Calculated properties

formula & space group & functional & result \\
\hline
FeRh4Zn3 & No. 47 & r²SCAN & shortest Fe–Rh distance 2.55 angstrom; shortest Rh–Zn distance 2.58 angstrom \\
Pr2TiO5 & No. 62 & r²SCAN & shortest Ti–O distance 1.77 angstrom; shortest Pr–O distance 2.39 angstrom \\
Tm2MgSe4 & No. 227 & r2SCAN+rVV10 & shortest Mg–Se distance 2.58 angstrom; shortest Tm–Se distance 2.81 angstrom \\
CoAu3(NH3)6(CN)6·2H2O & No. 2 & r2SCAN+rVV10 & shortest O–H distance 0.97 angstrom; shortest N–H distance 1.02 angstrom; shortest C–N distance 1.16 angstrom; shortest Co–N distance 1.95 angstrom; shortest Au–C distance 1.97 angstrom \\
CaPd4Zn8 & No. 139 & r²SCAN & shortest Pd–Zn distance 2.58 angstrom; minimum Zn–Zn interatomic distance 2.67 angstrom; shortest Ca–Zn distance 3.00 angstrom \\
Zr3Ru4P4 & Immm & r²SCAN & shortest Ru–P distance 2.29 angstrom; shortest Zr–P distance 2.76 angstrom \\
La2NiRuO6 & P21/c & r2SCAN+U & shortest Ru–O distance 2.00 angstrom; shortest Ni–O distance 2.05 angstrom; shortest La–O distance 2.39 angstrom \\
MgGa3 & No. 221 & r²SCAN & shortest Mg–Ga distance 2.93 angstrom \\
KAgLa2Br8 & P2/m & r2SCAN+rVV10 & shortest Ag–Br distance 2.81 angstrom; shortest La–Br distance 2.89 angstrom; shortest K–Br distance 3.17 angstrom \\
eta-Nb3Fe3N & No. 227 & r²SCAN & shortest Nb–N distance 2.16 angstrom; minimum Fe–Fe interatomic distance 2.45 angstrom \\
LiEuSb & No. 62 & r2SCAN+rVV10 & shortest Li–Sb distance 2.80 angstrom; shortest Li–Eu distance 3.23 angstrom \\
Sr2YAlS5 & Cmc21 & r²SCAN & shortest Al–S distance 2.19 angstrom; shortest Y–S distance 2.63 angstrom; shortest Sr–S distance 2.98 angstrom \\
Fr2PbTe2 & No. 72 & r2SCAN+rVV10 & shortest Pb–Te distance 3.14 angstrom; shortest Fr–Te distance 3.89 angstrom \\
CuSeS & No. 198 & r²SCAN & shortest Se–S distance 2.18 angstrom; shortest Cu–S distance 2.45 angstrom \\
MgRhAu2 & No. 139 & r²SCAN & shortest Mg–Au distance 2.82 angstrom; shortest Rh–Au distance 2.82 angstrom \\
CrPd12Cu3 & No. 123 & r²SCAN & shortest Pd–Cu distance 2.71 angstrom; minimum Pd–Pd interatomic distance 2.71 angstrom; shortest Cr–Pd distance 2.72 angstrom \\